Ag2GeP2 (I-42d, No. 122) by r2SCAN => ratio of absorption cross-section to particle volume for a small sphere suspended in water at wavelengths of 400 to 700 nm 4.8 μm²/μm³, ratio of absorption cross-section to particle volume for a small sphere suspended in water at wavelengths of 700 to 1350 nm 0.33 μm²/μm³